First-principles data

## mullite-type Bi<sub>2</sub>Al<sub>4</sub>O<sub>9</sub>, vacancy on the O sublattice, site 4g at 0.14 0.07 0, in the growth that favours it most
r2SCAN with HSE06 band edges results
remark: further charges may be stable
formation energy with Fermi level at valence band top (charge +2): -2.40 eV
formation energy with Fermi level at valence band top (charge +1): 0.03 eV
formation energy with Fermi level at valence band top (charge 0): 2.71 eV

## CuCl(100) on top of GaP(100), coincidence cell 2
r2SCAN+rVV10 results
work of separation: 1.46 J/m²
shortest distance across: 2.18 Å
interface dipole: 0.89 eV

## triclinic AgPS<sub>4</sub> (P-1)
r2SCAN+rVV10 results
mean Bader charge (Ag): 0.62 e
mean Bader charge (P): 1.69 e
mean Bader charge (S): -0.58 e

## rhombohedral La<sub>3</sub>Y<sub>5</sub>S<sub>8</sub> (R-3m), Se substitutional on S (next to 2 La and 4 Y), 1 in 16
DFT (r2SCAN) results
substitution energy: 0.52 eV

## orthorhombic VRe<sub>2</sub>O<sub>9</sub> (Cmc2<sub>1</sub>)
r2SCAN+rVV10 results
largest atomic moment: 0.62 μB
magnetisation: 0.00 T
lead of parallel spins over the best other order: -12 meV per magnetic atom

## tetragonal LaNiRhGe<sub>2</sub> (P4/nmm)
DFT (r2SCAN) results
wavelength (dip in reflectance): 660 nm
reflectance (dip in reflectance): 47 %

## orthorhombic Li<sub>3</sub>IrO<sub>4</sub> (Cmmm)
DFT (r2SCAN) results
largest atomic moment: 0.76 μB
magnetisation: 0.00 T
lead of parallel spins over the best other order: -12 meV per magnetic atom

## hexagonal strontium peroxide (P6<sub>3</sub>/mmc)
DFT (r2SCAN) results
formation energy: -1.89 eV per atom
lab value: SrO2 (tetragonal, I4/mmm): formation enthalpy -633.5 kJ/mol (298 K)

## Sr2MoO5 (C2/m)
DFT (r2SCAN) results
energy above hull: 93 meV/atom
cohesive energy: 5.67 eV/atom
density: 4.24 g/cm³

## rhombohedral Ba<sub>8</sub>P<sub>3</sub>NBr<sub>4</sub> (R-3m)
hybrid DFT (HSE06) results
calculated band gap with spin-orbit coupling: 1.74 eV

## monoclinic K<sub>2</sub>HfF<sub>4</sub>BrCl (Cm), at 6 GPa
HSE06+BSE results
binding energy of the lowest direct exciton: 1.807 eV
energy of the lowest bright exciton: 4.967 eV
refractive index at 589 nm with excitons: 1.798

## tetragonal Y<sub>2</sub>PdPt<sub>4</sub>Ga<sub>3</sub> (P-4m2)
DFT (r2SCAN) results
resistivity times mean free path along worst axis: 28.7 ×10⁻¹⁶ Ω m²

## rhombohedral BaLaMg<sub>17</sub> (R3m)
DFT (r2SCAN) results
mean Bader basin volume (Ba): 31.6 Å³
mean Bader basin volume (La): 31.5 Å³
mean Bader basin volume (Mg): 22.1 Å³

## orthorhombic BaAu<sub>2</sub>SiSe<sub>4</sub> (I222), (001) surface, Au termination above 2 Se
r2SCAN+rVV10 results
calculated gap at face: 0.90 eV

## hexagonal Hf<sub>2</sub>ZnN (P6<sub>3</sub>/mmc), (10-10) surface
DFT (r2SCAN) results
work function: 3.53 eV

## tetragonal sodium tetrathiovanadate (P-42<sub>1</sub>c)
r2SCAN shifted to the HSE06 gap results
calculated onset above band gap: 0.08 eV
onset of direct absorption at 10 per μm: 2.71 eV
direct absorption at 589 nm: 0.00 per μm
efficiency of an ideal solar cell 0.5 μm thick by direct absorption: 11.0 %

## tetragonal Nb<sub>2</sub>MoCo (P4/mmm)
DFT (r2SCAN) results
magnetic moment: 0.33 μB per atom

## ZrN(100) on top of FeNi(001), coincidence cell 3
r2SCAN+rVV10 results
work of separation: 2.87 J/m²
shortest distance across: 2.02 Å
contact potential: -2.36 eV

## a-Co<sub>0.82</sub>B<sub>0.18</sub>
DFT (r2SCAN) results
remark: a learned potential made the glass
harmonic heat capacity (500 K): 0.469 J/(g K)
harmonic heat capacity (600 K): 0.477 J/(g K)

## tetragonal RbKMg<sub>2</sub>As<sub>2</sub> (P4mm)
DFT (PBEsol) results
electron effective mass: 0.13 electron masses

## rhombohedral Sr<sub>2</sub>PtAl (R3m), +1.2% biaxial strain in the (0001) plane
DFT (PBEsol) results
density of states within about 0.2 eV of the Fermi level: 0.831 states/eV per atom
mean Fermi velocity: 4.104 10⁵ m/s
energy relative to the unstrained cell: 2.117 meV/atom
mean in-plane stress, positive in tension: 0.817 GPa

## triclinic C<sub>14</sub>H<sub>19</sub>NO<sub>5</sub> (P-1)
r2SCAN+rVV10 results
formation energy: -0.26 eV per atom

## K3Ag3As2 (R-3m)
hybrid DFT (HSE06) results
calculated least direct gap: 1.64 eV
calculated band gap with spin-orbit coupling: 1.57 eV

## Pt(110) on top of Cd(10-10), coincidence cell 2
r2SCAN+rVV10 results
work of separation: 3.44 J/m²
shortest distance across: 2.69 Å
contact potential: 1.38 eV

## tetragonal Cu<sub>4</sub>ZrS<sub>4</sub> (I-42m)
r2SCAN+SOC results
r2SCAN gap with the coupling: 1.86 eV

## tetragonal ZrTiPt<sub>2</sub>Si<sub>2</sub> (P-4m2), -3% biaxial strain in the (001) plane
DFT (r2SCAN) results
lowest optical phonon at the zone centre (negative if imaginary): 105.5 cm⁻¹

## Hf6PdGa2 (P-62m)
DFT (r2SCAN) results
mean Bader charge (Hf): 0.87 e
mean Bader charge (Pd): -2.15 e
mean Bader charge (Ga): -1.55 e

## rhombohedral CaHf<sub>3</sub>Pt<sub>3</sub>CuSn<sub>3</sub>Sb (R3m)
DFT (r2SCAN) results
formation energy: -0.95 eV per atom

## Ca2MgS3 (P-3m1), (11-20) surface, 9.7 Å film
hybrid DFT (HSE06) results
mean distance to the nearest neighbour: 2.643 Å
distance between the film's outermost nuclei: 8.092 Å
shortest distance between two atoms: 2.449 Å

## Cs2NaPuAt6 (Fm-3m)
r2SCAN+rVV10 results
volume: 49.5 Å³ per atom

## hexagonal LiZr<sub>3</sub>C<sub>2</sub> (P6<sub>3</sub>/mmc)
PET-OMat-S (machine-learned potential) results
lowest optical phonon at the zone centre (negative if imaginary): 14.50 cm⁻¹

## SrB2TeO6 (R-3)
DFT (r2SCAN) results
quadrupole coupling size (B): 2.57 MHz
highest NQR line (B): 1.29 MHz
field gradient Vzz (Te): 2.34 ×10²¹ V/m²
field gradient's asymmetry (Te): 0.00
field gradient Vzz (O): 7.11 ×10²¹ V/m²
field gradient's asymmetry (O): 1